DFT results

Crystal & Symmetry & Theory & Remark & Result \\
\hline
Ru4Co4NiRh3 & Fmm2, no. 42 & PBEsol & another spin order may be lower & net moment 6.23 μB/formula unit \\
LiAuI4 & P21/c, no. 14 & r²SCAN+D4 & - & total magnetic moment per formula unit 0.00 μB \\
BaSnRuO5 & R3m, no. 160 & HSE06 & the magnetic order is undecided & net magnetic moment 0.00 μB/formula unit \\
C14 TaCo2 & - & r2SCAN & - & total spin moment 3.17 μB/formula unit \\
Ba3NiTa2O9 & P-3m1, no. 164 & r2SCAN & - & total spin moment 0.00 μB per formula unit \\
MnGaAl3 & Imma, no. 74 & PBEsol & other calculations of this phase find no net moment & net moment per formula unit 0.56 μB \\
Ca7CuMg16F48 & C2/m, no. 12 & r²SCAN0 & the magnetic order is undecided & total spin moment 1.00 μB/formula unit \\
CsMnI3 & P63/mmc, no. 194 & r2SCAN & - & total magnetic moment 0.00 μB/formula unit \\